Simulation summary

According to DFT-r2SCAN, MgHfIr4Zn2 (P4/mmm) has a R at λ = 450 nm of 48 %, a R at λ = 550 nm of 55 %, a R at λ = 633 nm of 48 % and a R at λ = 650 nm of 47 %. At the DFT-r2SCAN level, Cu$_9$CaSr$_2$ (R-3m) shows a N(E$_F$) of 0.46 per eV per atom. At the DFT-r2SCAN level, TaNiRhIr (Pmmm) shows a main component V$_{zz}$ of the EFG tensor at Ta of 5.37 ×10²¹ V/m², a tantalum electric field gradient (EFG) asymmetry parameter of 0.81, an absolute value of eQV_zz/h at the tantalum nucleus of 412 MHz, a maximum tantalum nuclear quadrupole resonance (NQR) frequency of 82.0 MHz, a main component V$_{zz}$ of the EFG tensor at Ni of -0.50 ×10²¹ V/m² and a nickel electric field gradient (EFG) asymmetry parameter of 0.67. At the r2SCAN+rVV10 and r2SCAN level, ZnCd$_2$Se$_3$ (Imm2) (remark: signs depend on the cell's orientation) shows a piezoelectric coefficient d$_{15}$ of 6.9 pC/N, a piezoelectric coefficient d$_{24}$ of -7.0 pC/N, a piezoelectric coefficient d$_{31}$ of 2.8 pC/N, a piezoelectric coefficient d$_{32}$ of -3.3 pC/N and a piezoelectric coefficient d$_{33}$ of 0.8 pC/N. At the r2SCAN with spin–orbit coupling level, p-type transport in alpha-lithium alanate (P2$_1$/c) shows a maximum power factor divided by relaxation time at 300 K of 9.7 ×10¹⁰ W/(m K² s), a maximum power factor divided by relaxation time at 600 K of 23 ×10¹⁰ W/(m K² s) and a maximum power factor divided by relaxation time at 900 K of 33 ×10¹⁰ W/(m K² s). According to HSE06 with spin–orbit coupling, holes in Ge2TeS2 (Cc) has a Seebeck coefficient S at T = 600 K and doping concentration 1e+18 cm⁻³ of 643 μV/K, a Seebeck coefficient S at T = 600 K and doping concentration 1e+19 cm⁻³ of 445 μV/K, a Seebeck coefficient S at T = 600 K and doping concentration 1e+20 cm⁻³ of 257 μV/K and a Seebeck coefficient S at T = 600 K and doping concentration 1e+21 cm⁻³ of 102 μV/K. At the DFT-r2SCAN level, MoYN$_3$ (Ama2) (+1.5% biaxial strain in the (010) plane) shows a lowest optical phonon frequency at Γ (imaginary shown as negative) of 64.62 cm^-1, a one-third of the trace of the high-frequency dielectric tensor of 7.548 and an isotropically averaged refractive index n(λ → ∞) of 2.747. According to DFT-r2SCAN, Y4RuPd2 (R-3m) has a shear modulus of 34.2 GPa, a modulus of elasticity in tension of 89.6 GPa, a Poisson's ratio σ of 0.31, a theoretical density of 6.77 g/cm³, a K of 78.5 GPa and an elastic anisotropy (universal index) of 1.1. According to DFT-r2SCAN, the Sr 3d photoelectron line of Ruddlesden-Popper distrontium stannate (I4/mmm) (reference: strontium, in space group 225) has an electron binding energy with the valence band edge E$_v$ taken as zero of 131.59 eV, a shift in binding energy of -2.61 eV, an initial-state term of the binding energy shift ΔE$_B$ of -4.35 eV and a final-state contribution to the core-level shift of 1.74 eV. At the DFT-r2SCAN level, Pt$_4$LaP$_6$ (C2/c) shows a main component V$_{zz}$ of the EFG tensor at La of -5.64 ×10²¹ V/m², a lanthanum electric field gradient (EFG) asymmetry parameter of 0.06, an absolute value of eQV_zz/h at the lanthanum nucleus of 28.1 MHz and a maximum lanthanum nuclear quadrupole resonance (NQR) frequency of 6.01 MHz. At the DFT-r2SCAN level, LaCuF5 (C2/c) shows an electron density-of-states effective mass of 21 m_0, a CB effective density of states at 300 K of 2.4e+21 cm^-3, a gap to the next-higher conduction band in the same spin channel of 3.23 eV, an effective mass of holes of 13 m_0, a hole DOS effective mass of 14 m_0 and a VB effective density of states at 300 K of 1.3e+21 cm^-3. At the DFT-r2SCAN level, Al$_2$Sc$_2$Y (Cmcm) shows an ε′(633 nm) of -0.35 and an absorptive part ε$_2$ of the complex permittivity for 633 nm light of 26. According to DFT-r2SCAN, In$_2$Sc$_2$N$_3$F$_3$ (C2) has a heat of formation of -2.00 eV per atom. According to DFT-PBEsol, Ag$_4$H$_3$F (I4/mmm) has a heat of formation of 0.01 eV per atom. According to DFT-r2SCAN, KNaTeO₃ (#147) has a convex hull distance ΔE$_{hull}$ of 42 meV/atom, a cohesive energy E$_c$ of 3.71 eV per atom, a theoretical density of 3.68 g/cm³ and a formation energy E$_f$ calculated with spin–orbit coupling (SOC) of -1.581 eV per atom. According to DFT-r2SCAN, TiPd8Zn2 (Immm) has a bulk resistivity times mean free path along the axis where the product is largest of 22.7 ×10⁻¹⁶ Ω m².